Calculated properties

- NO₃Ti₄ (space group Pm3̄m): r²SCAN B 229 GPa
- perovskite gadolinium nickelate (space group Pnma): r2SCAN+U (remark: In frozen waves, with the same functional and other k-points, the mode nearest to the one at 321i cm⁻¹ lies at 257i, so that frequency is doubtful) B 178 GPa